DFT results

tetragonal Co2CuPt9 (space group P4/mmm) by r²SCAN -> stiffness coefficient c11 334 GPa, stiffness coefficient c12 197 GPa, stiffness coefficient c13 198 GPa, stiffness coefficient c33 333 GPa, stiffness coefficient c44 109 GPa, stiffness coefficient c66 113 GPa
tetragonal Ge4Ir3PtSr2 (space group P-4m2) by r²SCAN -> stiffness coefficient c11 158 GPa, stiffness coefficient c12 117 GPa, stiffness coefficient c13 117 GPa, stiffness coefficient c33 171 GPa, stiffness coefficient c44 56.4 GPa, stiffness coefficient c66 33.2 GPa
tetragonal Br4S9V4 (space group P4/nmm) by r2SCAN+rVV10 -> stiffness coefficient c11 32.3 GPa, stiffness coefficient c12 11.3 GPa, stiffness coefficient c13 10.4 GPa, stiffness coefficient c33 25.8 GPa, stiffness coefficient c44 3.9 GPa, stiffness coefficient c66 29.3 GPa
tetragonal C14H4N2O8Zn2 (space group P42/mnm) by r2SCAN+rVV10 -> stiffness coefficient c11 31.4 GPa, stiffness coefficient c12 31.7 GPa, stiffness coefficient c13 32.2 GPa, stiffness coefficient c33 98.5 GPa, stiffness coefficient c44 0.7 GPa, stiffness coefficient c66 34.8 GPa
rhombohedral Al4NiPt3 (space group R3) by r²SCAN -> stiffness coefficient c15 -0.3 GPa
monoclinic AsMnO6Pd (space group C2/c) by r2SCAN+U (remark: elastically unstable) -> stiffness coefficient c46 56.4 GPa
tetragonal AuCuPt4 (space group P4/mmm) by r²SCAN -> stiffness coefficient c11 364 GPa, stiffness coefficient c12 151 GPa, stiffness coefficient c13 193 GPa, stiffness coefficient c33 263 GPa, stiffness coefficient c44 54.8 GPa, stiffness coefficient c66 20.0 GPa
Ba2GaTiS5 (space group Cmc21) by r2SCAN+rVV10 -> stiffness coefficient c11 107 GPa, stiffness coefficient c12 29.3 GPa, stiffness coefficient c13 36.7 GPa, stiffness coefficient c22 69.7 GPa, stiffness coefficient c23 36.2 GPa, stiffness coefficient c33 75.7 GPa